Computed values

According to DFT-r2SCAN, Cs2NiFe(CN)6 in Fm-3m has a depth of the opposite-spin VBM below the overall VBM of 0.02 eV and an energy separation between the spin-up and spin-down conduction band minima of 1.50 eV.
At the r2SCAN shifted to the HSE06 gap level, Nb4Co5Bi5 in I-4 shows a calculated optical absorption onset relative to E<sub>g</sub> of 0.42 eV, a direct absorption edge (α = 10 μm⁻¹) of 1.85 eV, an optical absorption coefficient for vertical transitions at a wavelength of 589 nm of 38 per μm and an ideal solar cell efficiency for a 0.5 μm thick absorber with direct absorption only of 20.4 %.